formula  space group  method  result
TaMnCoGa  F-43m  r²SCAN  one-dimensional r.m.s. amplitude of vibration of tantalum atoms at 298 K 0.050 Å; one-dimensional r.m.s. amplitude of vibration of manganese atoms at 298 K 0.054 Å; one-dimensional r.m.s. amplitude of vibration of cobalt atoms at 298 K 0.057 Å; one-dimensional r.m.s. amplitude of vibration of gallium atoms at 298 K 0.060 Å
orthorhombic Cu<sub>4</sub>O(PO<sub>4</sub>)<sub>2</sub>  Pnma  r²SCAN  one-dimensional r.m.s. amplitude of vibration of copper atoms at 298 K 0.093 Å; one-dimensional r.m.s. amplitude of vibration of phosphorus atoms at 298 K 0.071 Å; one-dimensional r.m.s. amplitude of vibration of oxygen atoms at 298 K 0.096 Å
La2YAgS5  Cmc21  r²SCAN  one-dimensional r.m.s. amplitude of vibration of silver atoms at 298 K 0.194 Å; one-dimensional r.m.s. amplitude of vibration of lanthanum atoms at 298 K 0.092 Å; one-dimensional r.m.s. amplitude of vibration of yttrium atoms at 298 K 0.087 Å; one-dimensional r.m.s. amplitude of vibration of sulfur atoms at 298 K 0.099 Å
Co3MnTe4  P-43m  r²SCAN  one-dimensional r.m.s. amplitude of vibration of cobalt atoms at 298 K 0.118 Å; one-dimensional r.m.s. amplitude of vibration of manganese atoms at 298 K 0.113 Å; one-dimensional r.m.s. amplitude of vibration of tellurium atoms at 298 K 0.115 Å